Formula	Symmetry	Case	Theory	Remark	Result
tetragonal TaNi$_{15}$Cu$_4$	P4/mmm	-	DFT-r2SCAN	-	field gradient Vzz (Ta) -1.06 ×10²¹ V/m²; field gradient's asymmetry (Ta) 0.00; quadrupole coupling size (Ta) 80.9 MHz; highest NQR line (Ta) 17.3 MHz
monoclinic KYGe$_2$O$_6$	C2/c	-	DFT-r2SCAN	-	energy above hull 0.0 meV/atom; cohesive energy 5.42 eV/atom; density 4.26 g/cm³
ZrNi5Sb	P4/mmm	-	DFT-r2SCAN	-	electrons per atom (filled shells, Zr 4d) 3.2; band centre from the Fermi level (filled shells, Zr 4d) -3.30 eV; electrons per atom (filled shells, Ni 3d) 8.9; band centre from the Fermi level (filled shells, Ni 3d) -2.20 eV; electrons per atom (filled shells, Sb 5s) 1.7; band centre from the Fermi level (filled shells, Sb 5s) -10.48 eV
trigonal VMo$_3$Ga$_2$C$_2$	P3m1	-	DFT-r2SCAN	-	mean field temperature 107 K; Curie Weiss temperature 107 K; magnon bandwidth 151 meV
orthorhombic Ba$_3$AuIn	Fmmm	-	DFT-r2SCAN	-	states at Fermi level with spin-orbit coupling 0.79 per eV per atom
monoclinic CoTeO$_4$	P2$_1$/c	-	DFT-r2SCAN	-	net moment 0.0 μB/atom
K2NpI4Cl2	C2/m	-	r²SCAN+rVV10	-	nearest neighbours (Np–Cl) 2.58 Å; nearest neighbours (Np–I) 3.00 Å; nearest neighbours (K–Cl) 3.18 Å
orthorhombic Al$_2$SiO$_4$(OH)$_2$	Pnma	-	revPBE	-	energy of formation -2.2 eV/atom
rhombohedral SrCoF$_6$	R$\bar{3}$	-	r²SCAN+U	-	quadrupole coupling size (Co) 149 MHz; highest NQR line (Co) 31.9 MHz; field gradient Vzz (F) 18.0 ×10²¹ V/m²; field gradient's asymmetry (F) 0.05
tetragonal CrPd$_9$Au$_2$	P4/mmm	-	DFT-r2SCAN	-	shear modulus 48.7 GPa; Young's modulus 134 GPa; Poisson ratio 0.37; density 12.7 g/cm³; hydrostatic bulk modulus 174 GPa; universal anisotropy index 1.1
rhombohedral In$_2$Ga$_2$S$_3$Se	R3m	-	r²SCAN+D3(BJ)+SOC	-	volume 25 Å³/atom
HfTiW14	Cmmm	-	DFT-r2SCAN	-	states at the Fermi level per eV per atom of its element (Hf 5d) 0.28; states at the Fermi level per eV per atom of its element (Ti 3d) 0.41; states at the Fermi level per eV per atom of its element (W 5d) 0.28
YAu4	C2/m	Cd substituting for Au, 1 in 24	optB88-vdW	doubtful: it includes the strain energy of another functional's geometry	substitution energy 0.2 eV
Ag3Ni on amorphous Al2O3	-	-	DFT-r2SCAN	a learned potential made the glass	work function of the parted electrode 4.210 eV; unrelaxed work of separation 0.663 J/m²
tetragonal Ca$_2$YW$_2$O$_8$(AsO$_4$)	I4$_1$/a	-	r²SCAN shifted to the HSE06 gap	-	onset of direct absorption at 1 per μm 5.53 eV; computed onset above band gap 0.07 eV; onset of direct absorption at 10 per μm 5.95 eV; direct absorption at 589 nm 0.00 per μm; efficiency of an ideal solar cell 0.5 μm thick by direct absorption 0.0 %
trigonal BaPtTeO$_6$	P312	electron transport	HSE06 with spin–orbit coupling	-	highest power factor over relaxation time (300 K) 10 ×10¹⁰ W/(m K² s); highest power factor over relaxation time (600 K) 24 ×10¹⁰ W/(m K² s); highest power factor over relaxation time (900 K) 31 ×10¹⁰ W/(m K² s)
Na2MnRh2S6	C2/m	-	DFT-r2SCAN	-	energy above hull 5 meV/atom; cohesive energy 4.00 eV/atom; density 3.96 g/cm³
trigonal Pt$_2$Ni$_3$Ge$_4$	P3m1	-	MACE-MPA-0 (machine-learned potential)	-	bulk modulus 141 GPa
tetragonal VAu$_4$	I4/mmm	+3% biaxial strain in the (001) plane	DFT-HSE06	-	computed band gap 0.0 eV
tetragonal CaMgAu$_2$Si	I$\bar{4}$m2	-	DFT-r2SCAN	-	density of states within about 0.2 eV of the Fermi level 0.489 states/eV per atom; Drude plasma energy (mean over directions) 5.398 eV; Drude plasma energy (in the basal plane) 5.372 eV; Drude plasma energy (along c) 5.450 eV; resistivity times mean free path, ρλ (mean over directions) 12.05 10⁻¹⁶ Ω m²; resistivity times mean free path, ρλ (in the basal plane) 11.54 10⁻¹⁶ Ω m²
SrZnSb2	Pnma	-	r²SCAN+rVV10	-	plasma frequency 0.75 eV; rms Fermi velocity 3.41 ×10⁵ m/s; resistivity times mean free path 347 ×10⁻¹⁶ Ω m²; lowest plasma frequency 0.60 eV; highest plasma frequency 0.88 eV; resistivity times mean free path along best axis 308 ×10⁻¹⁶ Ω m²
orthorhombic V$_6$GaSb	Amm2	-	DFT-r2SCAN	-	states at Fermi level with spin-orbit coupling 0.53 per eV per atom
monoclinic CaSn$_2$F$_6$	C2/c	at 300 K	DFT-r2SCAN	-	lattice thermal conductivity (a) 1.4 W/(m K); lattice thermal conductivity (b) 1.2 W/(m K); lattice thermal conductivity (c) 1.4 W/(m K)
orthorhombic HfGa	Cmcm	-	DFT-r2SCAN	-	elastic constant (C11) 185 GPa; elastic constant (C12) 80.4 GPa; elastic constant (C13) 108 GPa; elastic constant (C22) 300 GPa; elastic constant (C23) 53.8 GPa; elastic constant (C33) 230 GPa